Within DFT (r2SCAN), Co2La2Si2I (P-4m2, tetragonal) is found to have a unit-cell volume of 166.7 Å³ and a number of formula units Z of 1.
Within DFT-PBEsol, ZnCdSe2 (P3m1, trigonal) is found to have a cell volume V of 100.9 Å³ and a number of formula units Z of 1.
Within DFT (r2SCAN), vanadium antimonate (I4_1md, tetragonal) is found to have a cell volume V (Z = 4) of 264.0 Å³ and a volume per atom of 11.00 Å³.
Nb2As (Pmma, orthorhombic) was studied in DFT (r2SCAN), where its cell volume V equals 926.1 Å³, its number of formula units Z equals 18 and its volume per atom equals 17.15 Å³.
D022 titanium trialuminide was studied in DFT (r2SCAN), where its volume of the conventional unit cell equals 125.0 Å³ and its number of formula units Z equals 2.
Within r2SCAN+D3(BJ)-ATM, Sc2O (I4_1/amd, tetragonal) is found to have a cell volume V of 184.1 Å³ and a number of formula units Z of 4.
TaNb (Fd-3m) was studied in DFT (r2SCAN), where its volume of the unit cell equals 288.5 Å³, its number of formula units Z equals 8 and its volume per atom equals 18.03 Å³.
Au3Nb (Pmmn, orthorhombic) was studied in r2SCAN+SOC, where its cell volume V (Z = 2) equals 138.0 Å³.
Pt2LaMg2 (Fmmm, orthorhombic) was studied in SCAN+rVV10, where its unit cell volume equals 411.5 Å³, its number of atoms in the cell equals 20 and its volume per atom equals 20.58 Å³.
GaCuTa (Amm2, orthorhombic) was studied in DFT (r2SCAN), where its volume of the conventional unit cell (Z = 8) equals 341.3 Å³ and its volume per atom equals 14.22 Å³.
AlLa3O (Pm-3m, cubic) was studied in r2SCAN+rVV10, where its cell volume V (5 atoms) equals 126.4 Å³ and its volume per atom equals 25.28 Å³.
Al4InAsSb4 (R3m, rhombohedral) was studied in CHGNet 0.3.0 (machine-learned potential), where its unit cell volume (hexagonal axes, 30 atoms) equals 885.2 Å³ and its volume per atom equals 29.51 Å³.